We ran r2SCAN+rVV10 with HSE06 band edges on tetragonal InGaP2(100) [zincblende (110)] deposited on brownmillerite Ba2In2O5(100) and found that its valence band offset ΔEv (positive if lower in the substrate) is 1.18 eV and its conduction band offset ΔEc (positive if lower in the substrate) is 0.78 eV.

When cubic Cs2PtCl6(110) deposited on cubic ZnSe(110) is calculated with r2SCAN+rVV10 with HSE06 band edges, the valence band offset ΔEv (positive if lower in the substrate) is -1.56 eV and the conduction band offset ΔEc (positive if lower in the substrate) is -0.746 eV.